Computed values

triclinic Mn$_{5}$Ni$_{2}$O$_{12}$ in P-1 was studied in DFT (PBE), where its magnetic moment equals 11.00 μB/formula unit.

Within hybrid DFT (HSE06), trigonal Fe$_{2}$Se$_{6}$Sr in P-31m (remark: doubtful: the cell's symmetry or starting geometry may have kept it from a lower structure; another spin order may be lower) is found to have a magnetic moment of 4.59 μB/formula unit.

orthorhombic BiCsZn in Cmcm was studied in DFT (r2SCAN), where its magnetic moment equals 0.00 μB/formula unit.

Within r2SCAN+rVV10, trigonal CrCu$_{4}$Se$_{5}$ in P3m1 (remark: the magnetic order is undecided) is found to have a magnetic moment of 0.00 μB/formula unit.